crystal	symmetry	theory	result	observed
Zn₂Pd₆B	No. 225	r2SCAN	shear modulus 50.6 GPa; Young's modulus of elasticity 138 GPa; Poisson's ratio 0.36; volumetric mass density 10.3 g/cc; bulk modulus B 169 GPa; elastic anisotropy (universal index) 0.38	-
Lu₂O₃	No. 206	r2SCAN	shear modulus 74.8 GPa; Young's modulus of elasticity 195 GPa; Poisson's ratio 0.30; volumetric mass density 9.51 g/cc; bulk modulus B 163 GPa; elastic anisotropy (universal index) 0.09	shear modulus = 69.31 GPa (Mn2O3 type, polycrystal, 293 K, 96% dense, resonance), Young's modulus = 180 GPa (cubic), Poisson's ratio = 0.287 (293 K), density = 9.41 g/cm³, bulk modulus = 138.96 GPa (Mn2O3 type, polycrystal, 293 K, isothermal, 96% dense, resonance)
Yb₂LiCl₅	No. 15	r2SCAN	shear modulus 17.6 GPa; Young's modulus of elasticity 46.1 GPa; Poisson's ratio 0.31; volumetric mass density 5.05 g/cc; bulk modulus B 39.5 GPa; elastic anisotropy (universal index) 0.40	-
ZnFeRhO4	Imma	r2SCAN+U	shear modulus 62 GPa; Young's modulus of elasticity 167 GPa	-
GaNi₂SeS₂	No. 1	r2SCAN	shear modulus 29.5 GPa; Young's modulus of elasticity 77.8 GPa; Poisson's ratio 0.32; volumetric mass density 4.89 g/cc; bulk modulus B 71.2 GPa; elastic anisotropy (universal index) 1.7	-
Fe3Co2	R-3m	r2SCAN	shear modulus 108 GPa; Young's modulus of elasticity 272 GPa	-
AlLa₃C₃	No. 51	r2SCAN+rVV10	shear modulus 33.6 GPa; Young's modulus of elasticity 86.2 GPa; Poisson's ratio 0.28; volumetric mass density 5.24 g/cc; bulk modulus B 65.2 GPa; elastic anisotropy (universal index) 0.23	-
V4Mo2Al3	C2/m	r2SCAN	shear modulus 73.3 GPa; Young's modulus of elasticity 188 GPa; Poisson's ratio 0.29; volumetric mass density 6.06 g/cc; bulk modulus B 146 GPa; elastic anisotropy (universal index) 0.92	-